Computed values

[DFT (PBEsol)] InAl4BN6 (Cm): unit-cell volume (24 atoms) = 251.8 Å³